First-principles data

α-MnSO4; PBE (remark: other calculations of this phase find no net moment); net moment: 5.00 μB/formula unit